DFT results

r2SCAN+rVV10 gives Na3Dy2BiTe6 (C2/m) a formation energy from the elements of -1.25 eV/atom. DFT-HSE06 gives Li2Cu2SiTe3Se (Pnma) a calculated smallest direct band-gap energy E_g,dir of 1.79 eV. r2SCAN+rVV10 predicts that a HfSi(110)/ScNiBi(110) stack has a smallest cross-interface atomic separation of 2.27 Å and an interface dipole (ID) of 0.180 eV. DFT-r2SCAN gives LaPd15Bi4 (P4/mmm) a calculated band-gap energy of 0.00 eV. DFT-r2SCAN predicts that Ti6CoGe2 (P-62m) has a mean Bader charge on titanium atoms of 1.02 e, a mean Bader charge on cobalt atoms of -2.35 e and a mean Bader charge on germanium atoms of -1.88 e. DFT-r2SCAN gives LiYbF4 (I41/a) (at 300 K) a median phonon mean free path for heat conduction of 40 nm, a median group velocity v_g of the heat carriers of 2.3 km/s and a κ-weighted median phonon relaxation time of 15 ps. DFT-r2SCAN predicts that Au2SbP2 (C2/m) has a zz component of the Sb electric-field-gradient tensor in its principal axis system of 13.7 ×10²¹ V/m², an EFG asymmetry (Sb) of 0.99, a magnitude of the Sb quadrupole coupling constant of 180 MHz, a maximum antimony nuclear quadrupole resonance (NQR) frequency of 47.7 MHz, a zz component of the P electric-field-gradient tensor in its principal axis system of -5.72 ×10²¹ V/m² and an EFG asymmetry (P) of 0.81. DFT-r2SCAN gives Na5ErMo4O16 (I41/a) an upper limit of the phonon spectrum of 952 cm-1, a maximum ω_LO(Γ) of 950 cm-1, an average phonon wavenumber of 356 cm-1, a first-moment Debye temperature of 682 K, a widest phononic band gap of 325 cm-1 and an E_ZPE of 66.2 meV/atom. r2SCAN+rVV10 gives Pb2ThF8 (C2/m) a number of electrons in occupied 6s states per Pb atom of 1.9, a lead 6s band centre (filled states only, valence band top at zero) of -3.92 eV, a number of electrons in occupied 6p states per Pb atom of 0.7, a lead 6p band centre (filled states only, valence band top at zero) of -3.26 eV, a number of electrons in occupied 6d states per Th atom of 1.1 and a thorium 6d band centre (filled states only, valence band top at zero) of -3.86 eV. DFT-r2SCAN predicts that Ba4AgBi3O12 (Im-3m) has a N(E_F) of 0.077 per eV per atom. DFT-r2SCAN gives CaSeO4 (P-43m) a net spin moment of 0.00 Bohr magnetons per atom. DFT-r2SCAN predicts that TlZnAsO4 (P21) has a bulk/shear modulus ratio of 2.44, a longitudinal wave speed c_L of 3.29 km/s, a shear sound velocity of 1.69 km/s, a mean sound speed of 1.90 km/s, a Debye temperature of 224 K and an amorphous limit of the lattice thermal conductivity of 0.58 W/(m K).